Simulation summary

Au4Ta in C2/m, No. 12 by r²SCAN+SOC -> DOS within ~0.4 eV of EF 0.604 states/eV per atom